- TiMoVCrC2 (P4mm): HSE06 cell volume 65.53 Å³, number of formula units Z 1
- orthorhombic AuF4Ga (Cmmm): PET-MAD-S 1.6+D3(BJ) (machine-learned potential) unit-cell volume (Z = 2) 172.5 Å³, volume per atom 14.38 Å³